{"compound": "trigonal ULi₂At₆", "space_group": "P-31m, no. 162", "method": "r2SCAN+rVV10", "total magnetic moment per formula unit [μB]": 0.00}
{"compound": "orthorhombic Rh₂CoTeO₈", "space_group": "Cmmm, no. 65", "method": "r2SCAN+U", "net magnetic moment [μB/formula unit]": 0.00}
{"compound": "cubic CdMg₃Se₄", "space_group": "P-43m, no. 215", "method": "r2SCAN+rVV10", "total spin moment [μB/formula unit]": 0.00}
{"compound": "tetragonal WCu₂Te₄", "space_group": "P-42m, no. 111", "method": "r2SCAN+rVV10", "total magnetic moment [μB per formula unit]": 0.00}